Simulation summary

compound  space group  functional  result
Ba2H3Br  P-3m1  DFT-r2SCAN  mean atoms-in-molecules (AIM) charge on Ba 1.46 e; mean atoms-in-molecules (AIM) charge on H -0.70 e; mean atoms-in-molecules (AIM) charge on Br -0.81 e
TaNb14V  P4/mmm  DFT-r2SCAN  mean atoms-in-molecules (AIM) charge on Ta -0.20 e; mean atoms-in-molecules (AIM) charge on Nb 0.00 e; mean atoms-in-molecules (AIM) charge on V 0.20 e
MgRh₄Zn₈  #139  DFT-r2SCAN  mean atoms-in-molecules (AIM) charge on Mg 1.62 e; mean atoms-in-molecules (AIM) charge on Rh -0.81 e; mean atoms-in-molecules (AIM) charge on Zn 0.20 e
Ni₄Pt₈Y  #139  DFT-r2SCAN  mean atoms-in-molecules (AIM) charge on Y 1.93 e; mean atoms-in-molecules (AIM) charge on Ni 0.36 e; mean atoms-in-molecules (AIM) charge on Pt -0.42 e
Ga₄IrLa₂Pd₃  #115  DFT-r2SCAN  mean atoms-in-molecules (AIM) charge on La 1.62 e; mean atoms-in-molecules (AIM) charge on Ir -1.16 e; mean atoms-in-molecules (AIM) charge on Pd -0.96 e; mean atoms-in-molecules (AIM) charge on Ga 0.20 e
Mg3Cu4Ga2  C2/m  DFT-r2SCAN  mean atoms-in-molecules (AIM) charge on Mg 1.56 e; mean atoms-in-molecules (AIM) charge on Cu -0.92 e; mean atoms-in-molecules (AIM) charge on Ga -0.50 e
In₂MgS₂Se₂  #166  r²SCAN+rVV10  mean atoms-in-molecules (AIM) charge on Mg 1.71 e; mean atoms-in-molecules (AIM) charge on In 1.18 e; mean atoms-in-molecules (AIM) charge on Se -0.77 e; mean atoms-in-molecules (AIM) charge on S -1.26 e
Sc2HfZrP4  P2/m  DFT-r2SCAN  mean atoms-in-molecules (AIM) charge on Sc 1.66 e; mean atoms-in-molecules (AIM) charge on Hf 1.87 e; mean atoms-in-molecules (AIM) charge on Zr 1.80 e; mean atoms-in-molecules (AIM) charge on P -1.75 e
BaCuMgSe3  Cmcm  DFT-r2SCAN  mean atoms-in-molecules (AIM) charge on Ba 1.45 e; mean atoms-in-molecules (AIM) charge on Cu 0.42 e; mean atoms-in-molecules (AIM) charge on Mg 1.69 e; mean atoms-in-molecules (AIM) charge on Se -1.19 e
Co₃La₂O₉Sr  #2  r²SCAN+U  mean atoms-in-molecules (AIM) charge on Sr 1.63 e; mean atoms-in-molecules (AIM) charge on La 2.17 e; mean atoms-in-molecules (AIM) charge on Co 1.60 e; mean atoms-in-molecules (AIM) charge on O -1.20 e
Y2Ni3Ga6  P-62m  DFT-r2SCAN  mean atoms-in-molecules (AIM) charge on Y 1.74 e; mean atoms-in-molecules (AIM) charge on Ni -0.86 e; mean atoms-in-molecules (AIM) charge on Ga -0.15 e
Pd₁₂Ti₃V  #123  DFT-r2SCAN  mean atoms-in-molecules (AIM) charge on Ti 1.59 e; mean atoms-in-molecules (AIM) charge on V 1.25 e; mean atoms-in-molecules (AIM) charge on Pd -0.50 e
KMo2O2Cl7  C2/c  r²SCAN+U+rVV10  mean atoms-in-molecules (AIM) charge on K 0.88 e; mean atoms-in-molecules (AIM) charge on Mo 2.26 e; mean atoms-in-molecules (AIM) charge on O -0.75 e; mean atoms-in-molecules (AIM) charge on Cl -0.56 e
P₁₂Ru₁₉Yb₅  #189  DFT-r2SCAN  mean atoms-in-molecules (AIM) charge on Yb 1.54 e; mean atoms-in-molecules (AIM) charge on Ru -0.15 e; mean atoms-in-molecules (AIM) charge on P -0.40 e
C7H5MnNO5  P21/c  r²SCAN+rVV10  mean atoms-in-molecules (AIM) charge on N -1.36 e; mean atoms-in-molecules (AIM) charge on H 0.32 e; mean atoms-in-molecules (AIM) charge on Mn 1.60 e; mean atoms-in-molecules (AIM) charge on C 0.65 e; mean atoms-in-molecules (AIM) charge on O -1.28 e
Cs3Cu2HgF9  C2  r²SCAN+U  mean atoms-in-molecules (AIM) charge on Cs 0.92 e; mean atoms-in-molecules (AIM) charge on Cu 1.42 e; mean atoms-in-molecules (AIM) charge on Hg 1.31 e; mean atoms-in-molecules (AIM) charge on F -0.77 e